Computed values

We ran r²SCAN on Ti4C3Sb (P63/mmc, No. 194) and found that its energy above hull (E_hull) is 4 meV atom⁻¹, its atomisation energy per atom is 6.40 eV atom⁻¹, its DOS(E_F) is 0.27 per eV per atom, its γ_bare is 5.12 mJ/(mol K²), its density ρ is 5.83 g/cm^3 and its formation enthalpy with spin-orbit coupling is -0.880 eV atom⁻¹.